Simulation summary

| Crystal | Space group | Case | Method | Remark | Volume [Å³/atom] |
|---|---|---|---|---|---|
| intermetallic HfVFeNi | P4mm | - | PET-OMat-S (machine-learned potential) | - | 14 |
| intermetallic TaAg8 | I4/mmm | 8 GPa | GFN1-xTB (tight binding) | - | 17 |
| intermetallic FeNi4Zn2Sn | P4/mmm | - | MACE-MPA-0 (machine-learned potential) | not the ground state; doubtful: it relaxed to a cell whose proportions differ from the given one's by over 8% | 13 |
| intermetallic Ba2Pd2Pt | Immm | - | DFT-r2SCAN | - | 25 |
| WAlB (tungsten aluminum boride) | I41/amd | - | DFT-r2SCAN | - | 12 |
| GaAlN2 | Pna21 | - | CHGNet 0.3.0 (machine-learned potential) | - | 11 |
| intermetallic ScTiCoIn | P4mm | - | PET-OMat-S (machine-learned potential) | - | 18 |
| Sn3PbTe4 (tin lead telluride) | Pm-3m | 1.5 GPa | SCAN | - | 31 |